Nb-W-V compound NbW5V2 in I4/mmm, No. 139 / DFT (PBEsol) / unit-cell volume (16 atoms): 242.8 Å³